{"formula": "MnCoSe2", "sg": "P-4m2", "case": "two-dimensional structure, 2L", "xc": "rVV10", "remark": "doubtful", "cleavage energy [J m-2]": 0.48}
{"formula": "HfTaSe2Te2", "sg": "Cm", "case": "two-dimensional structure, 3L", "xc": "rVV10", "cleavage energy [J m-2]": 0.47}
{"formula": "Ta2CrS5Se", "sg": "Cm", "case": "two-dimensional structure, 2L", "xc": "rVV10", "cleavage energy [J m-2]": 0.45}
{"formula": "Ni2PTe2", "sg": "P6_3/mmc", "case": "two-dimensional structure, thickness 1 layer", "xc": "r2SCAN+rVV10", "cleavage energy [J m-2]": 0.38}
{"formula": "ZrSn3S7Se", "sg": "Pm", "case": "two-dimensional structure, thickness 1 layer", "xc": "LDA", "cleavage energy [J m-2]": 0.23}
{"formula": "Ga6Te4SeS", "sg": "Cm", "case": "sheet, 2 layers", "xc": "MACE-MPA-0+D3(BJ) (machine-learned potential)", "cleavage energy [J m-2]": 0.30}
{"formula": "Sb2S3", "sg": "P21/m", "case": "sheet, 3 layers", "xc": "r2SCAN+rVV10", "cleavage energy [J m-2]": 0.39}
{"formula": "Mo2S3Te", "sg": "Pmc21", "case": "sheet, 2 layers", "xc": "rVV10", "cleavage energy [J m-2]": 0.53}